DFT results

## CuTi3 [#223], lattice parameters set to Ti3Pd values
AM05 results
N(E) within ~0.2 eV of EF: 1.333 states/eV per atom

## ZnSi5 [#65]
r2SCAN+SOC results
N(E) within ~0.2 eV of EF: 0.377 states/eV per atom

## Au2RuAg [#119]
LDA (VWN) results
N(E) within ~0.2 eV of EF: 1.157 states/eV per atom
average electron speed at the Fermi level: 2.153 10⁵ m/s
DOS spin polarization near EF: -44.53 %
largest local spin magnetic moment μ_spin: 1.262 μB

## In2Rh4HfSi [#123]
r²SCAN results
N(E) within ~0.2 eV of EF: 0.434 states/eV per atom
VRH shear modulus G: 55.28 GPa
Young's modulus E in the Hill approximation: 151.5 GPa
single-crystal elastic constant C11: 237.9 GPa
single-crystal elastic constant C12: 179.7 GPa
single-crystal elastic constant C13: 164.8 GPa

## Hf2Mo [Cmcm], +2% uniaxial strain along [010], other dimensions held
HSE12 results
N(E) within ~0.2 eV of EF: 0.701 states/eV per atom
energy difference ΔE with respect to the unstrained lattice: 5.394 meV atom⁻¹
uniaxial tensile stress (negative in compression): 4.262 GPa

## A15 IrV3
vdW-DF3-opt2 results
N(E) within ~0.2 eV of EF: 0.672 states/eV per atom

## InAgAuY [#216], (110) surface, slab thickness = 9.7 Å
TM results
N(E) within ~0.2 eV of EF: 0.563 states/eV per atom

## SnGaIr2Fe4 [#115]
WC results
N(E) within ~0.2 eV of EF: 0.606 states/eV per atom
DOS spin polarization near EF: -32.65 %
largest local spin magnetic moment μ_spin: 2.888 μB

## NiPt6In [P4/mmm], +1% biaxial strain in the (100) plane
WC results
N(E) within ~0.2 eV of EF: 1.315 states/eV per atom

## Au4TiMg [#123], (110) surface, slab thickness = 4.8 Å
HSE results
N(E) within ~0.2 eV of EF: 0.688 states/eV per atom

## Pt3Mn5 [#123]
r²SCAN results
N(E) within ~0.2 eV of EF: 0.561 states/eV per atom
DOS spin polarization near EF: -14.08 %
largest local spin magnetic moment μ_spin: 3.777 μB

## GaPtCoTi [#119], external pressure of 8 GPa
BLYP results
N(E) within ~0.2 eV of EF: 0.548 states/eV per atom
average electron speed at the Fermi level: 1.995 10⁵ m/s